Task: estimate the HSE06 result for NaCuAl2O4 in R-3m (1 + 1 superlattice).
Answer: E_onset (α = 10 μm⁻¹) 4.948 eV, reflectivity at 589 nm 7.935 %, refractive index n (λ = 589 nm) 1.784, optical constant k at λ = 589 nm 0.000, refractive index n (λ = 193 nm) 1.999 and optical constant k at λ = 193 nm 0.352

Q: What does HSE06 give for GaBF4 in I-42m?
A: The calculated minimum direct band gap is 6.23 eV and the calculated E_g^SOC is 6.05 eV.

Task: estimate the r2SCAN result for CuZrF₆ in P1̄, #2.
Answer: hole effective mass m_h* at 29° from the b* axis 14 m₀ and m* of holes at 6° from the a-axis 28 m₀

Task: estimate the r2SCAN result for Sr₂Pd₃AuSb₄ in P4̄m2, #115.
Answer: interband ε_2 at 0.5 eV 70, interband ε_2 at 0.75 eV 46, interband ε_2 at 1 eV 32, interband ε_2 at 1.25 eV 21, interband ε_2 at 1.5 eV 13 and interband ε_2 at 2 eV 7.4

Task: estimate the r2SCAN result for KNaNb₂O₆ in Pm, #6.
Answer: K 3p PDOS per atom integrated over occupied states 6.0, VBM-referenced center of mass of the occupied K 3p partial DOS -11.26 eV, Nb 4d PDOS per atom integrated over occupied states 2.6, VBM-referenced center of mass of the occupied Nb 4d partial DOS -3.70 eV, O 2p PDOS per atom integrated over occupied states 4.9 and VBM-referenced center of mass of the occupied O 2p partial DOS -2.31 eV

Task: estimate the r2SCAN+rVV10 result for GeSe in Pnnm, #58.
Answer: density 5.22 g cm⁻³, ΔE vs. competing phases 37 meV per atom, cohesive energy (E_coh) 3.59 eV atom⁻¹ and density of states at the Fermi level 0.01 per eV per atom
As measured, GeSe (Pnma) has a cohesive energy of 642 kJ/mol (heats of formation). As measured, GeSe (orthorhombic, Pnma) has a density of 5.56 g/cm³.

Q: What does r2SCAN+rVV10 give for C₅H₃CuIN₃S in P2₁/c, #14?
A: The 46 component of the elastic stiffness tensor in Voigt notation is -5.2 GPa.

Q: What does r2SCAN give for Y₃CuS₂ in Immm, #71?
A: The volume-normalized absorption cross section of a small nanosphere in water (400–700 nm) is 23 μm²/μm³ and the volume-normalized absorption cross section of a small nanosphere in water (700–1350 nm) is 10 μm²/μm³.